crystal & space group & case & measured & method & remark & result \\
\hline
Ba$_{3}$SiO$_{4}$Te & P3m1 & - & - & PBE & - & heat of formation -2.60 eV/atom \\
ordered Ge$_{0.25}$Si$_{0.75}$O$_{2}$ & C2 & (001)-plane biaxial strain: +1.6%, cell clamped out of plane & - & LDA & - & direction-averaged hole mass m$_{h}$ (harmonic mean) 2.343 m0; elastic strain energy 0.863 meV per atom; mean in-plane stress σ$_{∥}$ (positive = tensile) 0.783 GPa \\
LaAgPb & P6$_{3}$mc & - & - & r2SCAN & - & heat of formation -0.62 eV/atom \\
β-TeI & - & - & density 5.57 g/cm³ (β, single crystal, observed density, direct density measurement) & optB86b-vdW & - & density ρ 5.53 g/cm3; energy above the convex hull of competing phases -5 meV per atom \\
ordered Na$_{0.75}$Li$_{0.25}$BeF$_{3}$ & Ia-3 & - & - & r2SCAN+rVV10 & - & magnetic moment per atom 0.00 μB/atom \\
cubic perovskite CsCaF$_{3}$ & Pm-3m & - & - & HSE06 & - & calculated E$_{g}$^dir 9.12 eV; density ρ 4.06 g/cm3; energy above the convex hull of competing phases -10 meV per atom \\
MnCrF$_{6}$ & P-1 & - & - & r2SCAN & - & density ρ 3.88 g/cm3; energy above the convex hull of competing phases 28 meV per atom; energy of cohesion 4.44 eV/atom \\
BaHAt & P4/nmm & - & - & r2SCAN+rVV10 & - & density ρ 6.43 g/cm3; energy above the convex hull of competing phases -50 meV per atom \\
Ca$_{2}$ScSbO$_{6}$ & R3 & - & - & r2SCAN & - & density ρ 4.60 g/cm3; energy above the convex hull of competing phases 24 meV per atom; energy of cohesion 5.72 eV/atom \\
CrSeCl & Pmma & - & - & r2SCAN+rVV10 & - & site magnetic moment (max.) 2.67 μ_B; net magnetization 0.00 T; energy by which FM order is favored over the best competing order -95.4 meV per magnetic atom \\
LiLaGeO$_{4}$ & I-4 & - & - & r2SCAN & - & magnetic moment per atom 0.00 μB/atom \\
Sc7As3 & P63mc & - & - & r2SCAN & the magnetic order is undecided & site magnetic moment (max.) 0.17 μ_B; net magnetization 0.06 T; abs(P(E$_{F}$)) 29 %; energy by which FM order is favored over the best competing order 3 meV per magnetic atom \\